Computed values

Compound & Space group & Method & Result \\
\hline
Fe5Pt & Cmmm & r²SCAN & volume of the unit cell (12 atoms) 150.5 Å³ \\
Nb7Cu & P4/mmm & GFN1-xTB (tight binding) & conventional cell volume 147.1 Å³; number of formula units Z 1 \\
S4N2 & P42nm & r2SCAN+rVV10 & conventional cell volume (24 atoms) 464.4 Å³ \\
La8IrPt3Te4 & R-3m & r2SCAN+rVV10 & cell volume V (hexagonal axes, 48 atoms) 1467 Å³ \\